| formula | space group | functional | E_hull [meV atom⁻¹] |
|---|---|---|---|
| LaCoO3 | P-1 | r2SCAN+U | 0.0 |